In4SnSe8 (R3m), -1.5% uniaxial strain along [1-100] | r²SCAN | strain energy per atom: 0.782 meV per atom | σ_uniaxial (tensile > 0): -0.595 GPa
W4RuRhAg2 (Pmma), (2,2) superlattice | PET-MAD-S 1.6 (machine-learned potential) | bulk modulus: 242 GPa